DFT results

crystal & symmetry & theory & result \\
\hline
SnIn$_2$Se$_2$Te$_2$ & #119 & LAK & N(E) within ~0.2 eV of E$_F$ 0.263 states/eV per atom \\
Zr$_2$CuAu & #99 & r2SCAN meta-GGA & zz component of the Cu electric-field-gradient tensor in its principal axis system -1.96 ×10²¹ V/m²; EFG asymmetry parameter η at the Cu site 0.00; Cu NQCC (absolute value) 10.4 MHz; highest-frequency Cu NQR line 5.21 MHz \\